First-principles data

Q: What does r2SCAN give for Ca2Al2Ge3 (C2/m)?
A: The D_calc is 3.68 g/cm^3, the energy above the lowest-energy combination of other phases is 41 meV/atom, the E_coh is 3.80 eV atom⁻¹ and the electronic DOS g(EF) is 0.31 per eV per atom.

Q: What does r2SCAN+U give for the cerium thorium oxide Ce3Th3O11 (Pm)?
A: The cerium 5d occupation number per atom is 1.3, the barycentre of the filled part of the Ce 5d band referenced to the Fermi energy is -4.55 eV, the cerium 4f occupation number per atom is 1.0, the barycentre of the filled part of the Ce 4f band referenced to the Fermi energy is -1.28 eV, the thorium 6d occupation number per atom is 1.3 and the barycentre of the filled part of the Th 6d band referenced to the Fermi energy is -4.88 eV.

Task: estimate the r2SCAN+U result for the lithium vanadium fluoride LiVF3 (R3c).
Answer: depth of the opposite-spin VBM below the overall VBM 5.46 eV and onset of opposite-spin states above the bottom of the conduction band 0.67 eV

Task: estimate the r2SCAN result for the Ca-La-Cu-Ag compound CaLaCuAg (F-43m) (remark: metallic, and in good metals electrons carry most of the heat).
Answer: electronic part of the thermal conductivity at 300 K derived from the electrical resistivity via the W–F law 25 W/(m·K), Pugh's ratio B/G 2.37, longitudinal sound velocity vL 3.68 km s⁻¹, vt 1.91 km s⁻¹, mean sound velocity vm 2.14 km s⁻¹, Debye characteristic temperature 219 K and κ_min 0.49 W/(m·K)

Task: estimate the r2SCAN result for the calcium gold fluoride CaAuF5 (P-1).
Answer: computed direct band gap with SOC 2.98 eV

Task: estimate the r2SCAN result for the nickel aluminum arsenide Ni12AlAs3 (P4/mmm).
Answer: principal EFG component Vzz at the Al site -0.08 ×10²¹ V/m², aluminum electric field gradient (EFG) asymmetry parameter 0.00, unsigned quadrupole coupling constant (QCC) of Al 0.291 MHz and highest NQR transition frequency for Al 0.087 MHz

Task: estimate the r2SCAN+rVV10 result for the potassium zinc bromide KZn2Br5 (P21/m).
Answer: Zn–Br nearest-neighbor distance 2.32 Å and K–Br nearest-neighbor distance 3.49 Å

Q: What does r2SCAN+SOC give for electrons in Sr2ZrGeO6 (Fm-3m)?
A: The 300 K Seebeck coefficient when doped to 1e+18 carriers per cubic centimeter is -585 μV/K, the 300 K Seebeck coefficient when doped to 1e+19 carriers per cubic centimeter is -388 μV/K, the 300 K Seebeck coefficient when doped to 1e+20 carriers per cubic centimeter is -203 μV/K and the 300 K Seebeck coefficient when doped to 1e+21 carriers per cubic centimeter is -75 μV/K.